DFT (r2SCAN) run on Nb6MnTl in Pm-3 finished: cell volume V (8 atoms) = 140.4 Å³
DFT (r2SCAN) run on TlBiTe2 in R-3m finished: volume of the conventional unit cell (hexagonal axes) = 428.0 Å³, number of formula units Z = 3, volume per atom = 35.67 Å³
DFT (r2SCAN) run on ZrW7 in P4/mmm finished: unit cell volume = 131.4 Å³, number of atoms in the cell = 8, volume per atom = 16.43 Å³
EAM (force field) run on Co3Ni in P4/mmm finished: cell volume = 44.38 Å³, number of formula units Z = 1, volume per atom = 11.10 Å³
DFT-PBE run on NaBeAs in P6_3/mmc finished: unit cell volume (6 atoms) = 114.1 Å³, volume per atom = 19.01 Å³
DFT (r2SCAN) run on KCo2SeS in I4mm finished: unit cell volume (Z = 2) = 195.9 Å³, volume per atom = 19.59 Å³
DFT (r2SCAN) run on FeAu4 in I4/m finished: volume of the conventional unit cell (Z = 2) = 167.2 Å³
AM05 run on Ag2ZnTiS4 in I-4 finished: volume of the unit cell = 339.6 Å³, number of formula units Z = 2, volume per atom = 21.22 Å³